Calculated properties

Q: What does r2SCAN give for Cs4CuAlTe4 (I222)?
A: The volume of the conventional unit cell (Z = 2) is 858.8 Å³.

Q: What does N12 give for Zr3C2P (P6_3/mmc)?
A: The cell volume V (Z = 2) is 169.7 Å³.

Task: estimate the r2SCAN result for Li2MgHf6Zr3N12 (P-3m1).
Answer: conventional cell volume (Z = 1) 270.2 Å³

Task: estimate the r2SCAN result for La5Y3Sb8 (R-3m).
Answer: volume of the unit cell (hexagonal axes) 1597 Å³ and number of formula units Z 3

Q: What does r2SCAN give for Mg7Au (Im-3m)?
A: The conventional cell volume (Z = 2) is 326.9 Å³.

Q: What does r2SCAN give for bcc Ta?
A: The unit-cell volume is 36.32 Å³ and the number of atoms in the cell is 2.

Q: What does vdW-DF3-opt1 give for La2GaTe (R-3m)?
A: The volume of the unit cell (hexagonal axes, Z = 3) is 379.4 Å³.

Task: estimate the r2SCAN result for 3C-SiC.
Answer: volume of the conventional unit cell (Z = 4) 82.58 Å³